{"compound": "As1 C1 Ti2", "space_group": "R-3m, No. 166", "method": "r2SCAN", "minimum optical phonon frequency ω_min at the Γ point (imaginary modes negative) [cm⁻¹]": 194.6}
{"compound": "Br1 Cl3 N4 Ti4", "space_group": "Fmm2, No. 42", "system": "2D form, layer count 2", "method": "vdW-DF2", "cleavage energy E_cl [J m⁻²]": 0.30}
{"compound": "RbNa2Mn3P3", "space_group": "P4/nmm", "method": "r2SCAN", "theoretical minimum direct band gap [eV]": 0.99}
{"compound": "Ra2LaTaO6", "space_group": "R-3m", "method": "r2SCAN", "atomic volume [Å³ per atom]": 18.1}
{"compound": "cubic perovskite CsCdF3", "space_group": "Pm-3m, No. 221", "system": "+1% (001) biaxial strain", "method": "PBEsol", "minimum optical phonon frequency ω_min at the Γ point (imaginary modes negative) [cm⁻¹]": 73.48}
{"compound": "tetragonal LaOCl", "space_group": "P4/nmm", "method": "r²SCAN+D4", "remark": "without LO-TO splitting", "highest-frequency Γ mode without LO–TO splitting [cm⁻¹]": 466}
{"compound": "Li1 Sb1 Te2", "space_group": "R-3m, No. 166", "system": "(11-20)-oriented surface, thickness t = 8.5 Å", "method": "PET-OMAD-S (machine-learned potential)", "surface energy σ [J m⁻²]": 0.30}
{"compound": "WTiC2", "space_group": "P-6m2", "method": "r2SCAN", "electronic DOS in a window of about ±0.2 eV centered on the Fermi energy [states/eV per atom]": 0.553, "⟨v_F⟩ [10⁵ m/s]": 2.707, "direction-averaged Drude plasma frequency [eV]": 3.565, "intraband plasma frequency ω_p (E ∥ ab) [eV]": 3.916, "Drude plasma energy ħω_p along the c axis [eV]": 2.731, "orientation-averaged ρλ product [10⁻¹⁶ Ω m²]": 13.13}
{"compound": "La3PdAl3Ge2", "space_group": "P-62m", "method": "PBEsol", "electrical resistivity at 300 K [μΩ cm]": 82.7}
{"compound": "As2 Fe3 Mn2 Ni1", "space_group": "Amm2, No. 38", "method": "r2SCAN", "remark": "the magnetic order is undecided", "net magnetic moment μ [μB per atom]": 1.09}
{"compound": "TiIr2Zn", "space_group": "P4/mmm", "method": "the learned potential PET-MAD, at its own relaxed structure and not DFT's", "volume V after geometry optimisation with a machine-learned force field [Å³ per atom]": 14.33, "MLIP formation energy (MLIP-relaxed structures) [eV atom⁻¹]": -0.686, "ΔE_MLIP vs. competing phases (all phases MLIP-relaxed) [meV atom⁻¹]": 130}
{"compound": "ordered Cd0.5Zn0.5O", "space_group": "P3m1, No. 156", "system": "+2.4% (0001) biaxial strain", "method": "PBE", "minimum optical phonon frequency ω_min at the Γ point (imaginary modes negative) [cm⁻¹]": 85.56}
{"compound": "B1 H1 Zr1", "space_group": "R-3m, No. 166", "method": "PBE", "bulk modulus B [GPa]": 183}
{"compound": "Ga2AlP2Sb", "space_group": "I-4m2", "method": "PET-OMat-S (machine-learned potential)", "bulk modulus B [GPa]": 64}
{"compound": "Be4 Mo1 V1", "space_group": "F-43m, No. 216", "method": "r2SCAN", "shear elastic modulus [GPa]": 149, "elastic modulus (E) [GPa]": 353}
{"compound": "C2 Ta1 V1", "space_group": "P-6m2, No. 187", "method": "PBEsol", "remark": "doubtful", "electrical resistivity at 300 K [μΩ cm]": 91.2}